Calculated properties

According to DFT (r2SCAN), Cu2GaAlS4 in I-4 has a mean linear CTE at 300 K of 8.9 ppm/K, an average linear thermal expansion coefficient between 300 and 1000 K of 9.9 ppm/K, a fully quasi-harmonic thermal expansion coefficient at 300 K of 9.2 ppm/K, a thermodynamic Gruneisen parameter (300 K) of 1.15, a thermal pressure slope α_V·K_T at 300 K of 2.3 MPa/K and a zero-point volume expansion of 0.60 % of volume.
According to DFT (r2SCAN), Ca₄IrO₆ in #167 has a mean linear CTE at 300 K of 12.7 ppm/K, an average linear thermal expansion coefficient between 300 and 1000 K of 14.1 ppm/K, a fully quasi-harmonic thermal expansion coefficient at 300 K of 13.6 ppm/K, a thermodynamic Gruneisen parameter (300 K) of 1.63, a thermal pressure slope α_V·K_T at 300 K of 4.4 MPa/K and a zero-point volume expansion of 0.85 % of volume.